First-principles data

r²SCAN+D3(BJ) run on ZrSe3 [P2_1/m, No. 11] finished: cell volume V = 191.6 Å³, number of atoms in the cell = 8